Calculated properties

| crystal | symmetry | functional | result |
|---|---|---|---|
| delafossite CuAlO2 | R-3m | r2SCAN meta-GGA | cell volume V (hexagonal axes, 12 atoms) 118.7 Å³ |
| NaAuSn | Pnma | r2SCAN meta-GGA | cell volume V (Z = 4) 280.0 Å³; volume per atom 23.33 Å³ |
| TaNbSi3C5 | P3m1 | r2SCAN meta-GGA | cell volume V 119.3 Å³; number of formula units Z 1 |
| AgCrS2 | R-3m | PET-OMat-S (machine-learned potential) | cell volume V (hexagonal axes) 237.1 Å³; number of formula units Z 3 |
| Zr2InAl | Cmmm | OFR2 | cell volume V 162.0 Å³; number of formula units Z 2; volume per atom 20.24 Å³ |
| YNi3Sn2 | P6/mmm | r2SCAN meta-GGA | cell volume V (18 atoms) 311.2 Å³; volume per atom 17.29 Å³ |
| LiMnInF6 | P4_2nm | r²SCAN+U | cell volume V 225.7 Å³; number of formula units Z 2; volume per atom 12.54 Å³ |
| Sb | Cmmm | TPSS | cell volume V (2 atoms) 59.25 Å³ |
| Mg2VO4 | P2_1/m | r2SCAN meta-GGA | cell volume V 289.8 Å³; number of atoms in the cell 28; volume per atom 10.35 Å³ |
| BiRhS | P2_13 | r2SCAN meta-GGA | cell volume V 236.4 Å³; number of formula units Z 4 |
| Sr4As3PF4 | Cm | HSE06 hybrid DFT | cell volume V 492.0 Å³; number of formula units Z 2 |
| Lu5Os3Ir8B2 | P3m1 | r2SCAN meta-GGA | cell volume V 287.5 Å³; number of atoms in the cell 18 |
| Sn4S3Se4Te | P3m1 | r²SCAN+D3(BJ) | cell volume V 297.6 Å³; number of formula units Z 1 |
| Rb2K2Cd2SnSi | Amm2 | MACE-MPA-0 (machine-learned potential) | cell volume V 604.2 Å³; number of formula units Z 2 |
| NaNbS2 | P-6m2 | HISS+SOC | cell volume V 70.55 Å³; number of atoms in the cell 4; volume per atom 17.64 Å³ |
| Cs2GeO3 | P6_3 | r2SCAN meta-GGA | cell volume V (36 atoms) 912.2 Å³; volume per atom 25.34 Å³ |
| PbO | I4/m | DFT (PBEsol) | cell volume V 360.9 Å³; number of formula units Z 8 |
| ordered SnSe0.75S0.25 | Pm-3m | DFT-LDA | cell volume V 200.3 Å³; number of atoms in the cell 8 |
| BaSrZrO4 | Pbcm | r2SCAN meta-GGA | cell volume V (Z = 4) 453.6 Å³; volume per atom 16.20 Å³ |
| Er3InO | Pm-3m | r2SCAN meta-GGA | cell volume V 107.3 Å³; number of atoms in the cell 5 |
| MnSc2HfSe6 | P-31m | r²SCAN+rVV10 | cell volume V 236.2 Å³; number of formula units Z 1 |
| Ba4BiO6 | R-3c | r2SCAN meta-GGA | cell volume V (hexagonal axes, 66 atoms) 1261 Å³ |
| In8Ga7MoF32 | Pm | r2SCAN meta-GGA | cell volume V (Z = 1) 769.0 Å³ |
| PaIrGa2 | Cmcm | DFT (PBEsol) | cell volume V (Z = 4) 283.4 Å³ |